| compound | space group | case | method | electronic heat capacity coefficient γ [mJ/(mol K²)] |
|---|---|---|---|---|
| Ti4TaAl5 | P4/mmm | - | PBEsol+DMFT | 25.53 |
| PdNiBaP4 | I-4m2 | -1.5% axial strain along [100] at fixed cross-section | PBEsol+DMFT | 5.334 |
| ZnNiAs | F-43m | - | PBEsol+DMFT | 3.150 |
| BaRhO3 | P63/mmc | - | PBEsol+DMFT | 9.805 |